Calculations on Y8SiP3Se4 in R-3m with r2SCAN meta-GGA yield an abs. cross section per particle volume (small sphere in water, 400–700 nm) of 12 μm²/μm³ and an abs. cross section per particle volume (small sphere in water, 700–1350 nm) of 17 μm²/μm³.

Calculations on SrNi5Sn2 in Immm with r2SCAN meta-GGA yield an abs. cross section per particle volume (small sphere in water, 400–700 nm) of 24 μm²/μm³ and an abs. cross section per particle volume (small sphere in water, 700–1350 nm) of 5.3 μm²/μm³.

With r2SCAN+rVV10, we obtain for AuBiSb2 in C2/m an abs. cross section per particle volume (small sphere in water, 400–700 nm) of 7.0 μm²/μm³ and an abs. cross section per particle volume (small sphere in water, 700–1350 nm) of 1.7 μm²/μm³.

With r2SCAN meta-GGA, we obtain for VWRhIr in I-4m2 an abs. cross section per particle volume (small sphere in water, 400–700 nm) of 8.0 μm²/μm³ and an abs. cross section per particle volume (small sphere in water, 700–1350 nm) of 4.5 μm²/μm³.

With r2SCAN meta-GGA, we obtain for ScNi6B4 in I-42m an abs. cross section per particle volume (small sphere in water, 400–700 nm) of 17 μm²/μm³ and an abs. cross section per particle volume (small sphere in water, 700–1350 nm) of 4.2 μm²/μm³.

Calculations on TaVRu2 in P4/mmm with r2SCAN meta-GGA yield an abs. cross section per particle volume (small sphere in water, 400–700 nm) of 7.3 μm²/μm³ and an abs. cross section per particle volume (small sphere in water, 700–1350 nm) of 3.5 μm²/μm³.

Calculations on BaMg2PdZn in P4/mmm with r2SCAN meta-GGA yield an abs. cross section per particle volume (small sphere in water, 400–700 nm) of 18 μm²/μm³ and an abs. cross section per particle volume (small sphere in water, 700–1350 nm) of 11 μm²/μm³.

Calculations on Co2NbIn in Fm-3m with r2SCAN meta-GGA yield an abs. cross section per particle volume (small sphere in water, 400–700 nm) of 7.8 μm²/μm³ and an abs. cross section per particle volume (small sphere in water, 700–1350 nm) of 1.8 μm²/μm³.

With r2SCAN meta-GGA, we obtain for Np2MnIr3 in R-3m an abs. cross section per particle volume (small sphere in water, 400–700 nm) of 12 μm²/μm³ and an abs. cross section per particle volume (small sphere in water, 700–1350 nm) of 3.4 μm²/μm³.

With r2SCAN meta-GGA, we obtain for Mg2IrAu in P4/mmm an abs. cross section per particle volume (small sphere in water, 400–700 nm) of 17 μm²/μm³ and an abs. cross section per particle volume (small sphere in water, 700–1350 nm) of 3.7 μm²/μm³.

Calculations on Ni3S4 in Fd-3m with r2SCAN meta-GGA yield an abs. cross section per particle volume (small sphere in water, 400–700 nm) of 21 μm²/μm³ and an abs. cross section per particle volume (small sphere in water, 700–1350 nm) of 4.9 μm²/μm³.

With r2SCAN meta-GGA, we obtain for NbVMo14 in Cmmm an abs. cross section per particle volume (small sphere in water, 400–700 nm) of 9.4 μm²/μm³ and an abs. cross section per particle volume (small sphere in water, 700–1350 nm) of 4.0 μm²/μm³.